First-principles data

At the r2SCAN+rVV10 level, P42/mnm MgF2(100) on Fm-3m TiC(100) (remark: this method missed its lab check) shows a zero-frequency relative permittivity of the film's bulk crystal in the out-of-plane direction of 5.29 and a surface-normal component of the film material's bulk electronic dielectric tensor of 1.96.

According to r2SCAN+rVV10, a cubic C(111)/bcc Mo(111) junction (remark: this method missed its lab check) has a zero-frequency relative permittivity of the film's bulk crystal in the out-of-plane direction of 5.79 and a surface-normal component of the film material's bulk electronic dielectric tensor of 5.79.